DFT results

compound & symmetry & system & method & remark & result & measured \\
\hline
P63/mmc Co(10-11) on Fm-3m Rh(111) & - & - & r²SCAN+rVV10 & - & ideal work of separation 5.12 J/m2; shortest nearest-neighbor distance across the interface 2.41 Å; ΔΦ (Co relative to Rh) -0.30 eV & - \\
TlGeVBr$_6$ & P312, trigonal & - & r²SCAN+U+rVV10 & - & E_above_hull 74 meV atom⁻¹; crystal density 4.63 g cm⁻³; energy of formation including the spin-orbit interaction -0.810 eV per atom & - \\
La$_8$Bi$_3$AsTe$_4$ & R$\bar{3}$m, rhombohedral & - & r²SCAN+rVV10 & - & optical absorption per unit volume of a small spherical particle in water between 400 and 700 nm 10 μm²/μm³; optical absorption per unit volume of a small spherical particle in water between 700 and 1350 nm 13 μm²/μm³ & - \\
BaCoRhAsP & C222 & 1 + 1 superlattice & DFT (r2SCAN) & - & E$_{form}$ -0.86 eV per atom & - \\
Pt$_7$Ga$_3$ & C2/m, monoclinic & - & DFT (r2SCAN) & - & ω$_p$ 3.08 eV; rms electron group velocity at E$_F$ 3.99 ×10⁵ m/s; ρ·λ 23.1 ×10⁻¹⁶ Ω m²; smallest principal plasma frequency 2.51 eV; ω$_p$,max 3.79 eV; ρ × λ (best axis) 16.7 ×10⁻¹⁶ Ω m² & - \\
L21 YAu$_2$In & - & - & DFT (r2SCAN) & - & In 5p electron count per atom (filled states) 2.5; occupied In 5p band centre relative to E$_F$ -3.10 eV & - \\
YbMgAu & Pnma, orthorhombic & - & DFT (r2SCAN) & - & elastic stiffness C11 90.3 GPa; elastic stiffness C12 54.3 GPa; elastic stiffness C13 37.8 GPa; elastic stiffness C22 85.7 GPa; elastic stiffness C23 53.2 GPa; elastic stiffness C33 94.0 GPa & - \\
Ga$_2$AlAs$_3$ & Cmc2$_1$, orthorhombic & uniaxial strain ε = -1% along [100] & GFN1-xTB (tight binding) & - & atomic volume 23.1 Å^3/atom & - \\
W$_2$CoRh & P4/mmm, tetragonal & - & DFT (r2SCAN) & - & atomic volume 13.9 Å^3/atom & - \\
Ti3Ni2Pd2P4 & Pm & - & DFT (r2SCAN) & - & D(E$_F$) 0.24 per eV per atom & - \\
YNiRu2Ga4 & R-3m & - & DFT (r2SCAN) & - & ħω_p (intraband, unscreened) 4.02 eV; unscreened plasma energy (minimum over polarisation directions) 2.54 eV; ħω of the lowest plasmon 17.39 eV; negative of the ratio of the real to the imaginary part of the permittivity at 633 nm 0.17; solar-weighted absorptance of an optically thick sample 42 %; T$_{vis}$ of a 10 nm film 27 % & - \\
Sc$_5$Ni$_4$In & P4/mmm, tetragonal & - & DFT (r2SCAN) & - & mean Bader atomic volume of scandium 11.3 Å3; mean Bader atomic volume of nickel 20.8 Å3; mean Bader atomic volume of indium 29.7 Å3 & - \\
Li$_7$Mn$_4$Te$_8$ & P3m1, trigonal & double counting: fixed, bands: r2scan, kelvin: 600 & r²SCAN+DMFT at 600 K with a fixed double counting, paramagnetic & - & calculated paramagnetic-phase band gap from dynamical mean-field theory 0.0 eV; largest long-lived local moment along one axis in paramagnetic DMFT 4.55 μ_B; maximum root-mean-square z component of the instantaneous local moment in DMFT 4.59 μ_B & - \\
SrMnAsO$_6$ & P312, trigonal & - & r²SCAN+U & - & d ln M/d ln V 0.70; bulk modulus (K) 108 GPa & - \\
a-Ge-Se-Te (27 at.% Se and 25 at.% Te, balance Ge) & - & - & DFT (r2SCAN) & a learned potential made the glass & static dielectric constant 26.849 & - \\
Rb$_2$Ac$_2$PaSe$_6$ & C2/m, monoclinic & - & r²SCAN+rVV10 & - & n-type DOS effective mass 4.9 mₑ; N$_C$ (300 K) 2.7e+20 cm^-3; spacing of the two lowest conduction bands in the spin channel of the CBM 0.00 eV; energy offset to the CBM of the other spin channel 0.19 eV; effective hole mass for density of states calculations 14 mₑ; effective DOS N$_v$ (T = 300 K) 1.3e+21 cm^-3 & - \\
selenium dioxide & P4$_2$/mbc, tetragonal & - & r²SCAN+rVV10 shifted to the HSE06 gap & - & ordinary index n$_o$ at 589 nm (E ⊥ c) 2.00; refractive index along the c axis at 589 nm 2.10 & refractive index 1.76 (at 589 nm, in the basal plane), refractive index 1.76 (at 589 nm) \\
Nb$_2$Co$_2$GaBi & I$\bar{4}$2d, tetragonal & at a temperature of 600 K & DFT (r2SCAN) & - & wavenumber below which modes carry 50% of the heat in a polycrystal with 100 nm grains 78 1/cm; wavenumber below which modes carry 90% of the heat in a polycrystal with 100 nm grains 176 1/cm & - \\
Rb2LiMnH6 & P-3m1 & - & DFT (r2SCAN) & - & shear modulus G 11 GPa; Young's modulus (Y) 28 GPa & - \\
Cd$_5$ZnO$_6$ & C2/m, monoclinic & negative charge carriers (e⁻) & r²SCAN+SOC & The undoped crystal's own electrons and holes change the coefficient by 10 μV/K or more up to 10¹⁸ per cm³ at 300 K, up to 10¹⁹ at 600 K and up to 10¹⁹ at 900 K, and the second set's often at heavier doping and lower temperature too. Those values hang on the gap, and on giving electrons and holes the same relaxation time. r2SCAN usually makes a gap too narrow. HSE06 gives these bands a gap of 1.02 eV & Seebeck coefficient (1e+18 cm⁻³ doping, 900 K) -62 μV/K; Seebeck coefficient (1e+19 cm⁻³ doping, 900 K) -75 μV/K; Seebeck coefficient (1e+20 cm⁻³ doping, 900 K) -71 μV/K & - \\
Li$_2$MoBr$_6$ & R$\bar{3}$, rhombohedral & - & r²SCAN+U+rVV10 & - & effective DOS N$_v$ (T = 300 K) 1.8e+20 cm^-3; spacing between the uppermost valence band and the next one of like spin 0.16 eV; separation of the valence-band edges of the two spin channels 0.24 eV & - \\
MgZrN$_2$ & I4$_1$/amd, tetragonal & (101) facet, t$_{film}$ = 8.0 Å & hybrid DFT (HSE06) & - & surface ionisation energy 4.94 eV & - \\
cerussite (lead carbonate) & Pnma, orthorhombic & oxygen-site nitrogen (N$_{O}$), 4c site at fractional coordinates (0.1, 0.25, 0.59), growth optimized for forming this defect & r²SCAN with HSE06 band edges & - & defect formation energy at the valence band maximum (q = +1) 2.06 eV; defect formation energy at the valence band maximum (q = 0) 2.76 eV; defect formation energy at the valence band maximum (q = -1) 4.56 eV & - \\
TmAc3P2N6 & P-3m1 & - & r²SCAN shifted to the HSE06 gap & - & ordinary index n$_o$ at 589 nm (E ⊥ c) 2.79; refractive index along the c axis at 589 nm 2.82 & - \\